Calculated properties

r2SCAN + SOC gives VF3 in C2/c a μ_orb of V (spins ∥ b) of -0.032 μB.
r2SCAN + SOC gives Ni2FeAl in I4/mmm an orbital magnetic moment of nickel with spins along c of 0.042 μB and an orbital moment per Ni atom (M ∥ a) of 0.033 μB.
r2SCAN + SOC gives VFeNiPt in I-4m2 an orbital magnetic moment of vanadium with spins along c of -0.003 μB and an orbital magnetic moment of platinum with spins along c of 0.063 μB.
r2SCAN + SOC gives MnPdPt2 in I4/mmm an orbital moment per Pd atom (M ∥ a) of -0.003 μB.
r2SCAN + SOC predicts that YFe4Sn6 in I-42m has an orbital magnetic moment of yttrium with spins along c of -0.001 μB and an orbital moment per Y atom (M ∥ a) of 0.003 μB.
r2SCAN + SOC predicts that CaVMnP2 in I-4m2 has an orbital magnetic moment of vanadium with spins along c of -0.024 μB and an orbital moment per V atom (M ∥ a) of -0.024 μB.
r2SCAN + SOC gives Nb6FeAl in Pm-3 an orbital moment per Fe atom (M ∥ a) of 0.048 μB.
r2SCAN + SOC gives Sr3Co4Ge4 in I-43m an orbital moment per Co atom (M ∥ a) of 0.058 μB.
r2SCAN + SOC predicts that Pd3Pt2Au in P4/mmm has an orbital magnetic moment of gold with spins along c of 0.005 μB and an orbital magnetic moment of gold with spins along [110] of 0.008 μB.
r2SCAN + SOC predicts that ScHfNi10 in Pmmm has an orbital moment per Sc atom (M ∥ a) of 0.000 μB, an orbital moment per Hf atom (M ∥ a) of -0.004 μB and a μ_orb of Sc (spins ∥ b) of -0.003 μB.
r2SCAN + SOC predicts that V2CoNi5 in Pbam has a μ_orb of V (spins ∥ b) of -0.013 μB and an orbital moment per V atom (M ∥ a) of -0.014 μB.
r2SCAN + SOC predicts that BaFeRuAs2 in I-4m2 has an orbital magnetic moment of ruthenium with spins along [1 −1 0] of 0.008 μB and an orbital magnetic moment of ruthenium with spins along [110] of -0.006 μB.